Calculated properties

Compound	Symmetry	Theory	Remark	Result
MgPbSSe	R3m	PET-MAD-S 1.6 (machine-learned potential)	-	volume of the unit cell (hexagonal axes) 281.3 Å³; number of atoms in the cell 12
Ta6NiPt	No. 200	DFT-LDA	-	volume of the unit cell (Z = 1) 128.8 Å³; volume per atom 16.10 Å³
Ti2C	R-3m	PET-MAD-S 1.6 (machine-learned potential)	-	volume of the unit cell (hexagonal axes) 119.3 Å³; number of formula units Z 3
Cu2AgZn	P4/mmm	HSE06 hybrid DFT	doubtful: it relaxed to a cell whose proportions differ from the given one's by over 8%	volume of the unit cell 55.97 Å³; number of atoms in the cell 4
Ta7Co6	R-3m	EAM (force field)	-	volume of the unit cell (hexagonal axes, 39 atoms) 569.4 Å³
La2Pd3Ge	No. 166	PET-OMat-S (machine-learned potential)	-	volume of the unit cell (hexagonal axes, Z = 3) 368.1 Å³; volume per atom 20.45 Å³
Hf2ZrC2	No. 166	r2SCAN meta-GGA	-	volume of the unit cell (hexagonal axes, 15 atoms) 228.2 Å³
Zr4Cr	No. 87	r2SCAN meta-GGA	-	volume of the unit cell (10 atoms) 217.1 Å³
Ge5S2Se3	I4/mmm	MACE-MPA-0 (machine-learned potential)	-	volume of the unit cell 435.9 Å³; number of atoms in the cell 20
Pd2Al	No. 12	DFT (PBEsol)	-	volume of the unit cell (12 atoms) 173.0 Å³; volume per atom 14.41 Å³
MgHg2Zn3Te6	No. 8	DFT (PBEsol)	-	volume of the unit cell 743.7 Å³; number of atoms in the cell 24
half-Heusler YNiBi	F-43m	PET-OMAD-S (machine-learned potential)	-	volume of the unit cell (12 atoms) 261.1 Å³
Zr2TiTe	No. 82	r2SCAN meta-GGA	-	volume of the unit cell (32 atoms) 690.9 Å³
Li3Ca	No. 221	DFT (PBEsol)	-	volume of the unit cell (Z = 1) 106.4 Å³
K2Na2SeTe	P4mm	DFT (PBEsol)	-	volume of the unit cell 186.6 Å³; number of atoms in the cell 6
SnSb2Se2Te2	No. 160	rVV10	-	volume of the unit cell (hexagonal axes) 658.5 Å³; number of formula units Z 3
AgTlVO4	No. 62	PBE+U	-	volume of the unit cell 478.2 Å³; number of formula units Z 4
cubic Li3Bi	Fm-3m	PBE+D3(BJ)	-	volume of the unit cell 286.6 Å³; number of formula units Z 4
CdI2-type PdTe2	-	DFT (PBEsol)	-	volume of the unit cell 71.69 Å³; number of formula units Z 1
InAl2BN4	No. 156	DFT (PBE)	-	volume of the unit cell (8 atoms) 86.09 Å³
W4Ni9	No. 166	MEAM (force field)	doubtful: it relaxed to a cell whose proportions differ from the given one's by over 8%	volume of the unit cell (hexagonal axes) 484.7 Å³; number of atoms in the cell 39
Y2Co3Ge	No. 166	PET-OMat-S (machine-learned potential)	-	volume of the unit cell (hexagonal axes, 18 atoms) 284.7 Å³
Li2LaAl	No. 225	r2SCAN meta-GGA	-	volume of the unit cell 343.7 Å³; number of formula units Z 4
TiTaRuAl	No. 47	RPBE	doubtful: it relaxed to a cell whose proportions differ from the given one's by over 8%	volume of the unit cell 64.23 Å³; number of formula units Z 1